Computed values

formula  symmetry  theory  result
barium titanium zirconium oxide Ba₃Ti₂ZrO₉  Cmmm  DFT-r2SCAN  unit cell volume (30 atoms) 404.2 Å³; volume per atom 13.47 Å³
lead hafnium zirconium oxide Pb₂HfZrO₆  P4/mmm  SevenNet-0 (machine-learned potential)  unit cell volume 146.3 Å³; number of atoms in the cell 10; volume per atom 14.63 Å³
Ti3CN  R-3  PET-OMat-S (machine-learned potential)  unit cell volume (hexagonal axes, 30 atoms) 349.4 Å³; volume per atom 11.65 Å³
Ag₂BrI₃  P-1  rev-vdW-DF2  unit cell volume 374.5 Å³; number of formula units Z 2